| Crystal | Space group | System | Theory | Shear elastic modulus [GPa] | Modulus of elasticity in tension [GPa] |
|---|---|---|---|---|---|
| WC-type chromium monocarbide | - | nonmagnetic calculation | PBE | 245 | 595 |
| Gd4PbSe3 | I4/mmm, no. 139 | - | r²SCAN | 42 | 105 |